Computed values

r2SCAN predicts that monoclinic InIrSe3 [C2/m, No. 12] has a specific isochoric heat capacity c_v at T = 298 K of 0.217 J g⁻¹ K⁻¹.
r²SCAN+U predicts that orthorhombic SrCuNi2F8 [Cmmm, No. 65] has an energy above the convex hull of 94 meV per atom and a volumetric mass density of 4.43 g/cm^3.
r2SCAN gives orthorhombic BiNiSe [Pmn21, No. 31] a C44 of 48.1 GPa, a C55 of 36.3 GPa and a C66 of 36.5 GPa.
PBEsol predicts that monoclinic Ir2CoNi [C2/m, No. 12] (-0.75% [100] uniaxial strain) has a lowest zone-centre optic mode frequency (negative when imaginary) of 120.0 cm⁻¹.
r2SCAN gives tetragonal WNi6Zn [P4/mmm, No. 123] a bare conduction-electron plasma energy E_p of 2.21 eV, a minimum principal-axis bare plasma energy ħω_p,min of 2.12 eV, a localised surface plasmon Q factor (−ε_1/ε_2) for 633 nm light of 0.23, a solar energy absorption of an opaque layer of 34 %, a fraction of daylight transmitted by a 10-nm-thick film of 13 % and a mean imaginary part of the interband dielectric function from 800 to 2500 nm of 59.
r²SCAN+rVV10 predicts that triclinic C13H12ClNO [P-1, No. 2] has a number of electrons in occupied 2p states per N atom of 3.6, an occupied N 2p band centre relative to the VBM of -5.40 eV, a number of electrons in occupied 3p states per Cl atom of 5.1 and an occupied Cl 3p band centre relative to the VBM of -3.40 eV.
r2SCAN gives tetragonal Cu4SiP8 [I41/a, No. 88] a C11 of 142 GPa, a C12 of 60.6 GPa, a C13 of 72.5 GPa, a C33 of 187 GPa, a C44 of 77.6 GPa and a C66 of 71.3 GPa.
r2SCAN gives orthorhombic Sr3Ca2Au [Immm, No. 71] a N(E_F) of 0.78 per eV per atom.